crystal	symmetry	method	theoretical band gap [eV]
AgCuI2	P-4m2	HSE06 hybrid DFT	2.41